DFT results

Crystal & Symmetry & System & Theory & Remark & Result \\
\hline
BaGeF$_{6}$ (11$\bar{2}$0) [R$\bar{3}$m] on an Al$_{2}$O$_{3}$ (0001) [R$\bar{3}$c] substrate & - & - & r2SCAN+rVV10 with HSE06 band edges & - & VBO (BaGeF$_{6}$ relative to Al$_{2}$O$_{3}$) -1.84 eV; CBO (BaGeF$_{6}$ relative to Al$_{2}$O$_{3}$) -1.48 eV \\
Y$_{2}$Rh$_{5}$Ga$_{2}$Bi & P4/mbm & - & r²SCAN & - & Re(ε) at 633 nm -0.41; imaginary part of the relative permittivity at 633 nm 19 \\
La$_{4}$GePTe$_{2}$ & Imma & Imma ordering, 62% unlike pairs & r²SCAN & - & cell volume per atom 31.7 Å^3/atom \\
TaB (111) [Cmcm]/Ge$_{2}$As$_{2}$Te$_{5}$ (0001) [P$\bar{3}$m1] interface & - & - & r2SCAN+rVV10 & this method failed a lab check: work of separation & work of separation W$_{sep}$ 1.45 J m-2 \\